Simulation summary

Q: What does r2SCAN give for tetragonal Y2MgInN in P4/mmm?
A: The reflectance (450 nm) is 45 %, the reflectance (550 nm) is 43 %, the reflectance (633 nm) is 42 % and the reflectance (650 nm) is 42 %.

Q: What does B3LYP give for PrB6 in Pm-3m (remark: 4f levels left out)?
A: The calculated band gap is 0.00 eV.

Task: estimate the r2SCAN+rVV10 result for Ba4AgGaS6 in P21/c.
Answer: nearest neighbours (Ga–S) 2.30 Å, nearest neighbours (Ag–S) 2.55 Å and nearest neighbours (Ba–S) 3.03 Å

Task: estimate the r2SCAN result for ZnWN2 in P63/mmc.
Answer: lattice thermal conductivity along a at 300 K by the Boltzmann equation in r2SCAN 22.62 W/(m K), lattice thermal conductivity along b at 300 K by the Boltzmann equation in r2SCAN 22.62 W/(m K), lattice thermal conductivity along c at 300 K by the Boltzmann equation in r2SCAN 6.90 W/(m K), free path beyond which half of the heat is carried at 300 K by the Boltzmann equation in r2SCAN 20.8 nm, mean lattice thermal conductivity with one isotope of each element at 300 K by the Boltzmann equation in r2SCAN 18.46 W/(m K) and share of the heat-carrying phonons' scattering that is by four-phonon collisions at 300 K by the Boltzmann equation in r2SCAN 19.9 %